Task: estimate the PBEsol result for ordered AlP0.2Sb0.8 (I-4).
Answer: unit-cell volume (20 atoms) 545.1 Å³

Task: estimate the LDA result for 3R-CuLaO2.
Answer: unit-cell volume (hexagonal axes, Z = 3) 210.1 Å³